Calculated properties

MACE-MPA-0 (machine-learned potential) gives hexagonal Al2 Hf6 Pt1 (P-62m) an energy of formation of -0.5 eV per atom. r2SCANh predicts that orthorhombic Ag8 Co1 S8 Sn3 Te4 (Fmm2) has an energy of formation of -0.2 eV per atom. r²SCAN predicts that orthorhombic Co2 Cr1 Ir1 (Ama2) has an energy of formation of 0.0 eV per atom. r²SCAN gives triclinic B2 Cs2 Li2 O15 P4 (P-1) an energy of formation of -2.5 eV per atom. r2SCAN+rVV10 gives trigonal Bi1 Fr1 K1 Na1 (P-3m1) an energy of formation of -0.5 eV per atom. r²SCAN predicts that orthorhombic B4 Ta2 Ti1 (Immm) has an energy of formation of -1.0 eV per atom. r2SCAN+rVV10 predicts that tetragonal Bi15 Cl15 O16 Po2 (P4mm) has an energy of formation of -1.4 eV per atom. r²SCAN predicts that cubic Ag1 Cs1 (Fm-3m) has an energy of formation of 0.2 eV per atom.